Calculated properties

According to GGA-PBE, NbZnGa (space group I4₁/amd) has a cell volume of 381.4 Å³ and a number of formula units Z of 8.
According to r2SCAN+U, InAlCr2O6 (space group R3) has a cell volume (hexagonal axes, 30 atoms) of 303.9 Å³.
According to r²SCAN, YZrPd6 (space group P4/mmm) has a cell volume (Z = 1) of 132.3 Å³ and a volume per atom of 16.54 Å³.
According to r²SCAN, LaScS3 (space group Pnma) has a cell volume (Z = 4) of 457.6 Å³.
At the r²SCAN level, Li₂EuSiSe₄ (space group I-42m) shows a cell volume of 371.8 Å³ and a number of formula units Z of 2.
At the BEEF-vdW level, Sn₂GePb (space group I-42d) shows a cell volume of 574.6 Å³ and a number of formula units Z of 4.
According to r2SCAN+rVV10, GdZnI₅ (space group P-1) has a cell volume of 564.8 Å³, a number of atoms in the cell of 14 and a volume per atom of 40.34 Å³.
At the r²SCAN level, Cs2LuF5 (space group Imm2) shows a cell volume (Z = 2) of 316.8 Å³.
At the GGA-PBEsol level, zirconium(IV) oxide (space group C2/m) shows a cell volume of 352.1 Å³ and a number of formula units Z of 8.
According to r²SCAN, Sc₅Ir₂Ga₅ (space group Immm) has a cell volume (Z = 2) of 432.7 Å³.
According to PET-OMAD-S (machine-learned potential), Ga₂PAs (space group P3m1) has a cell volume (4 atoms) of 85.44 Å³.
According to r2SCAN+rVV10, Sr₃Tl₂Ge (space group Cmcm) has a cell volume of 792.0 Å³ and a number of atoms in the cell of 24.
At the GGA-PBEsol level, BaTaSbO₆ (space group P312) shows a cell volume (9 atoms) of 141.0 Å³.
At the r2SCANh level, Ag₈PbCd₃Zn₁₂Ga₈S₃₂ (space group P1) shows a cell volume of 1373 Å³, a number of formula units Z of 1 and a volume per atom of 21.45 Å³.
According to GGA-PBEsol, half-Heusler ThNiSn has a cell volume of 274.4 Å³ and a number of formula units Z of 4.
According to rev-vdW-DF2, PbSi₄C₃Ge₂ (space group R3m) has a cell volume (hexagonal axes) of 459.7 Å³, a number of formula units Z of 3 and a volume per atom of 15.32 Å³.
At the GGA-PBEsol level, LaY3Se6 (space group Fdd2) shows a cell volume (Z = 8) of 2334 Å³.
According to GGA-PBEsol, Cd₂ZrO₄ (space group Pbam) has a cell volume of 181.0 Å³ and a number of formula units Z of 2.
According to SevenNet-l3i5 (machine-learned potential), IrWO₅ (space group Amm2) has a cell volume of 188.7 Å³ and a number of formula units Z of 2.
According to PET-OMat-S (machine-learned potential), GaAlCO (space group P3m1) has a cell volume (4 atoms) of 49.15 Å³ and a volume per atom of 12.29 Å³.
According to MACE-MPA-0+D3(BJ) (machine-learned potential), Cs₂MgZnAg₂S₄ (space group C222) has a cell volume of 529.8 Å³ and a number of formula units Z of 2.
According to r²SCAN, UOs₃Si₂ (space group P6/mmm) has a cell volume of 97.26 Å³, a number of formula units Z of 1 and a volume per atom of 16.21 Å³.
At the MACE-MPA-0 (machine-learned potential) level, rubidium hexafluoroarsenate(V) (space group R-3) shows a cell volume (hexagonal axes) of 436.0 Å³ and a number of formula units Z of 3.
At the PET-OMat-S (machine-learned potential) level, Y₂Rh₃Ge (space group R-3m) shows a cell volume (hexagonal axes, 18 atoms) of 323.7 Å³ and a volume per atom of 17.98 Å³.